TiV2C3 (space group P2_1/m, no. 11) | r2SCAN | total spin moment: 0.00 μB per formula unit
InN (space group F-43m) | r2SCAN | net magnetic moment: 0.00 μB per formula unit
RbFeSBr2 (space group Pbcm, no. 57) | r2SCAN+rVV10 | magnetic moment: 0.00 μB per formula unit
NbXeF7 (space group P2_1/c, no. 14) | r2SCAN+rVV10 | magnetic moment per formula unit: 0.00 μB
Sr3Fe3N5 (space group P-1, no. 2) | r2SCAN | total spin moment per formula unit: 0.00 μB
Nb4Pb3Te (space group P4/nmm) | r2SCAN+rVV10 | magnetic moment per formula unit: 0.00 μB
CaLaO(BO3) (space group R3, no. 146) | r2SCAN | magnetic moment: 0.00 μB per formula unit
Co8O9 (space group P3m1, no. 156) | r2SCAN+U | net moment: 0.00 μB/formula unit
TiZrCoSi2 (space group F222, no. 22) | HSE06 (remark: another spin order may be lower) | magnetic moment: 1.85 μB/formula unit
CsCdAs (space group P2_13, no. 198) | PBE | magnetic moment: 0.00 μB/formula unit
NaTh2Ga2Ge2N2 (space group R-3m) | r2SCAN+rVV10 | total spin moment: 0.00 μB/formula unit
PbPtSe (space group P2_13, no. 198) | vdW-DF3-opt2 | total magnetic moment: 0.00 μB per formula unit
Li12MgZn12In4Ge16 (space group I-43m, no. 217) | r2SCAN | magnetic moment: 0.00 μB per formula unit
Ge2V2Te5 (space group P-3m1, no. 164) | LDA (remark: another spin order may be lower) | magnetic moment: 4.09 μB/formula unit
C4O2S4 (space group P2_1/c, no. 14) | r2SCAN+rVV10 | total magnetic moment: 0.00 μB per formula unit
Na3MnH6 (space group R-3, no. 148) | TASK (remark: another spin order may be lower) | total spin moment: 4.0 μB per formula unit